* SiSe₂ [#140], Mn dopant on a Si site, growth conditions giving the lowest defect formation energy: r2SCAN+rVV10 with HSE06 band edges (remark: further charges may be stable) energy of formation for net charge 0 with the electron chemical potential at the VBM 1.25 eV, energy of formation for net charge -1 with the electron chemical potential at the VBM 2.34 eV, energy of formation for net charge -2 with the electron chemical potential at the VBM 4.73 eV
* Nb3SiC [Cmcm]: r²SCAN small-sphere absorption in water over the 400–700 nm range 13 μm²/μm³, small-sphere absorption in water over the 700–1350 nm range 4.3 μm²/μm³
* Ag(001) on Al-ended Nb2AlC(0001) (211 MAX structure): r2SCAN+rVV10 separation work 2.83 J m-2, work of adhesion Wad (at most 2γ_metal) 2.59 J m-2, equilibrium contact angle 0 deg, film–substrate separation 2.04 Å
* C₆H₈Cl₂CuN₂ [#12]: r2SCAN+rVV10 computed smallest direct gap 1.49 eV
* ordered Mg₀.₅Hg₀.₅Se [#156], Se vacancy, Wyckoff position 1a at (0, 0, 0.63), chemical potentials most favourable to the defect: r2SCAN+rVV10 with HSE06 band edges energy of formation for net charge +2 with the electron chemical potential at the VBM -0.17 eV, energy of formation for net charge 0 with the electron chemical potential at the VBM 1.04 eV, energy of formation for net charge -1 with the electron chemical potential at the VBM 2.56 eV, energy of formation for net charge -2 with the electron chemical potential at the VBM 4.00 eV
* FeP3O9 [Cc], (110) surface: r2SCAN+U (remark: perhaps lowered by a distortion) surface energy σ 1.10 J m-2
* Sc6InAs2Te3 [C2/m]: r²SCAN unscreened free-electron (Drude) plasma energy 2.66 eV, lowest of the three principal unscreened plasma energies 2.13 eV, lowest plasmon frequency 16.30 eV, fraction of incident sunlight absorbed by an opaque specimen 58 %, T_lum (film thickness 10 nm) 44 %, energy width ΔE of the hyperbolic window 0.00 eV
* Na₂HPO₃ [#14]: r²SCAN C44 26.0 GPa, C55 26.2 GPa, C66 18.9 GPa, C15 0.5 GPa, C25 -1.2 GPa, C35 -2.0 GPa
* BaGa₂Te₂Se₂ [#66]: r2SCAN and r2SCAN+rVV10 total (electronic + ionic) dielectric constant 10.3
* I4/mmm Ba4Sb2O(001) on C2/c BiVO4(010): r2SCAN+rVV10 with HSE06 band edges band offset VBM(Ba₄Sb₂O) − VBM(BiVO₄) 3.14 eV, band offset CBM(Ba₄Sb₂O) − CBM(BiVO₄) 0.957 eV
* intermetallic Nb₂V₃Mn [#194]: r²SCAN plasma frequency ωp 2.72 eV, RMS Fermi velocity 2.91 ×10⁵ m/s, interconnect figure of merit ρλ 20.4 ×10⁻¹⁶ Ω m², minimum plasma energy ħω_p 2.59 eV, highest plasma frequency ωp in any direction 2.96 eV, product of bulk resistivity and mean free path (ρ0λ) along the optimal axis 18.3 ×10⁻¹⁶ Ω m²
* intermetallic Hf₃Pt₄ [#139]: GGA-PBEsol DOS near EF (about ±0.2 eV) 0.645 states/eV per atom
* NaSr₃TaO₆ (sodium strontium tantalum oxide) [#167]: r²SCAN Vzz(O) -0.60 ×10²¹ V/m², O quadrupolar asymmetry parameter ηQ 0.87, O NQCC (absolute value) 0.371 MHz, highest pure quadrupole resonance frequency of oxygen 0.100 MHz
* CuCdGaS₃ (copper cadmium gallium sulfide) [#8], Li dopant on a Cd site: r2SCAN with HSE06 band edges transition level ε(0/−) measured from the VBM 0.07 eV, transition level ε(0/−) measured down from the CBM 1.35 eV
* NiGe [P63/mmc], (0001) surface, ending in half a plane of Ge over Ni: r²SCAN isotropic part of the surface stress tensor (positive for tension) 3.1 N/m
* P6/mmm VB₂(10-12) deposited on P3₁21 Te(10-10): r2SCAN+rVV10 (remark: this method failed a lab check: work of separation) ideal work of separation (W_sep) 2.41 J m-2